Calculated properties

| Crystal | Symmetry | Theory | Magnetic moment [μB per atom] |
|---|---|---|---|
| VRe3B2 | Fmm2 | r²SCAN | 0.00 |